Simulation summary

[r2SCAN + spin-orbit coupling] PbInS₂Cl in P2₁/m: valence spin splitting = 0.00 meV, valence spin splitting coefficient α = 0.00 eV Å, conduction spin splitting = 0.00 meV, conduction spin splitting coefficient α = 0.00 eV Å
[r2SCAN + spin-orbit coupling] KBC₃F₅ in P2₁/c: valence spin splitting = 0.00 meV, valence spin splitting coefficient α = 0.00 eV Å, conduction spin splitting = 0.00 meV, conduction spin splitting coefficient α = 0.00 eV Å
[r2SCAN + spin-orbit coupling] potassium metaarsenate (KAsO₃) in P2₁2₁2₁: valence spin splitting = 0.00 meV, conduction spin splitting = 0.00 meV
[r2SCAN + spin-orbit coupling] RbInTe2 in I4/mcm: valence spin splitting = 0.00 meV, valence spin splitting coefficient α = 0.00 eV Å, conduction spin splitting = 0.00 meV, conduction spin splitting coefficient α = 0.00 eV Å
[r2SCAN + spin-orbit coupling] HgZrSe₂ in R3̄m: valence spin splitting = 0.00 meV, valence spin splitting coefficient α = 0.00 eV Å, conduction spin splitting = 0.00 meV, conduction spin splitting coefficient α = 0.00 eV Å
[r2SCAN + spin-orbit coupling] C₂₆H₃₈N₆S₂ in P1̄: valence spin splitting = 0.00 meV, valence spin splitting coefficient α = 0.00 eV Å, conduction spin splitting = 0.00 meV, conduction spin splitting coefficient α = 0.00 eV Å
[r2SCAN + spin-orbit coupling] Ag₃GaS₃ in P2₁/c: valence spin splitting = 0.00 meV, valence spin splitting coefficient α = 0.00 eV Å, conduction spin splitting = 0.00 meV, conduction spin splitting coefficient α = 0.00 eV Å
[r2SCAN + spin-orbit coupling] BiAsN in Cm: valence spin splitting = 79 meV, conduction spin splitting = 110 meV
[r2SCAN + spin-orbit coupling] Bi₂OS₂ in Cmc2₁: valence spin splitting = 6 meV, conduction spin splitting = 650 meV, conduction spin splitting coefficient α = 2.8 eV Å
[r2SCAN + spin-orbit coupling] C₁₃H₁₃NO₂S in P2₁: valence spin splitting = 0.00 meV, conduction spin splitting = 0.00 meV
[r2SCAN + spin-orbit coupling] Mg₂O(SO₄) in C2/m: valence spin splitting = 0.00 meV, valence spin splitting coefficient α = 0.00 eV Å, conduction spin splitting = 0.00 meV, conduction spin splitting coefficient α = 0.00 eV Å
[r2SCAN + spin-orbit coupling] Bi₃SbO₇ in P1̄: valence spin splitting = 0.00 meV, valence spin splitting coefficient α = 0.00 eV Å, conduction spin splitting = 0.00 meV, conduction spin splitting coefficient α = 0.00 eV Å
[r2SCAN + spin-orbit coupling] Tl₂GeBr₄ in C2/m: valence spin splitting = 0.00 meV, valence spin splitting coefficient α = 0.00 eV Å, conduction spin splitting = 0.00 meV, conduction spin splitting coefficient α = 0.00 eV Å
[r2SCAN + spin-orbit coupling] Cs₃Hg₂Cl₂F₅ in I4/mmm: valence spin splitting = 0.00 meV, valence spin splitting coefficient α = 0.00 eV Å, conduction spin splitting = 0.00 meV, conduction spin splitting coefficient α = 0.00 eV Å
[r2SCAN + spin-orbit coupling] C₂₆H₃₆B₁₀O₈ in P1̄: valence spin splitting = 0.00 meV, valence spin splitting coefficient α = 0.00 eV Å, conduction spin splitting = 0.00 meV, conduction spin splitting coefficient α = 0.00 eV Å
[r2SCAN + spin-orbit coupling] C₂H₆Br₂S in P2₁/c: valence spin splitting = 0.00 meV, valence spin splitting coefficient α = 0.00 eV Å, conduction spin splitting = 0.00 meV, conduction spin splitting coefficient α = 0.00 eV Å
[r2SCAN + spin-orbit coupling] aluminium orthovanadate (AlVO₄) in C2/m: valence spin splitting = 0.00 meV, valence spin splitting coefficient α = 0.00 eV Å, conduction spin splitting = 0.00 meV, conduction spin splitting coefficient α = 0.00 eV Å
[r2SCAN + spin-orbit coupling] BaY₂PtO₅ in P4/mbm: valence spin splitting = 0.00 meV, valence spin splitting coefficient α = 0.00 eV Å, conduction spin splitting = 0.00 meV, conduction spin splitting coefficient α = 0.00 eV Å
[r2SCAN + spin-orbit coupling] Tl₅Hg₂I₄Br₅ in I4/mcm: valence spin splitting = 0.00 meV, valence spin splitting coefficient α = 0.00 eV Å, conduction spin splitting = 0.00 meV, conduction spin splitting coefficient α = 0.00 eV Å
[r2SCAN + spin-orbit coupling] C₃H₃N₃O₂ in P2₁/c: valence spin splitting = 0.00 meV, valence spin splitting coefficient α = 0.00 eV Å, conduction spin splitting = 0.00 meV, conduction spin splitting coefficient α = 0.00 eV Å
[r2SCAN + spin-orbit coupling] Bi2WO6 in Aea2: valence spin splitting = 2 meV, conduction spin splitting = 170 meV, conduction spin splitting coefficient α = 0.62 eV Å
[r2SCAN + spin-orbit coupling] C₁₂H₁₂N₄O₄Zn in P1̄: valence spin splitting = 0.00 meV, valence spin splitting coefficient α = 0.00 eV Å, conduction spin splitting = 0.00 meV, conduction spin splitting coefficient α = 0.00 eV Å
[r2SCAN + spin-orbit coupling] CeUO5 in C2/c: valence spin splitting = 0.00 meV, valence spin splitting coefficient α = 0.00 eV Å, conduction spin splitting = 0.00 meV, conduction spin splitting coefficient α = 0.00 eV Å
[r2SCAN + spin-orbit coupling] FrPdF₅ in Imma: valence spin splitting = 0.00 meV, valence spin splitting coefficient α = 0.00 eV Å, conduction spin splitting = 0.00 meV, conduction spin splitting coefficient α = 0.00 eV Å
[r2SCAN + spin-orbit coupling] C₈H₉BrO₂ in Pnma: valence spin splitting = 0.00 meV, valence spin splitting coefficient α = 0.00 eV Å, conduction spin splitting = 0.00 meV, conduction spin splitting coefficient α = 0.00 eV Å
[r2SCAN + spin-orbit coupling] CuHgSeBr in Pmma: valence spin splitting = 0.00 meV, valence spin splitting coefficient α = 0.00 eV Å, conduction spin splitting = 0.00 meV, conduction spin splitting coefficient α = 0.00 eV Å
[r2SCAN + spin-orbit coupling] Ba₂PdCl₆ in P2₁/c: valence spin splitting = 0.00 meV, valence spin splitting coefficient α = 0.00 eV Å, conduction spin splitting = 0.00 meV, conduction spin splitting coefficient α = 0.00 eV Å
[r2SCAN + spin-orbit coupling] zircon-type tantalum orthoborate: valence spin splitting = 0.00 meV, valence spin splitting coefficient α = 0.00 eV Å, conduction spin splitting = 0.00 meV, conduction spin splitting coefficient α = 0.00 eV Å
[r2SCAN + spin-orbit coupling] NaLi(NO3)2 in C2/c: valence spin splitting = 0.00 meV, valence spin splitting coefficient α = 0.00 eV Å, conduction spin splitting = 0.00 meV, conduction spin splitting coefficient α = 0.00 eV Å
[r2SCAN + spin-orbit coupling] Cs₂PbF₆ in P3̄m1: valence spin splitting = 0.00 meV, valence spin splitting coefficient α = 0.00 eV Å, conduction spin splitting = 0.00 meV, conduction spin splitting coefficient α = 0.00 eV Å
[r2SCAN + spin-orbit coupling] ReSbO₆ in P2₁/m: valence spin splitting = 0.00 meV, valence spin splitting coefficient α = 0.00 eV Å, conduction spin splitting = 0.00 meV, conduction spin splitting coefficient α = 0.00 eV Å
[r2SCAN + spin-orbit coupling] CsBiO₂ in C2/c: valence spin splitting = 0.00 meV, valence spin splitting coefficient α = 0.00 eV Å, conduction spin splitting = 0.00 meV, conduction spin splitting coefficient α = 0.00 eV Å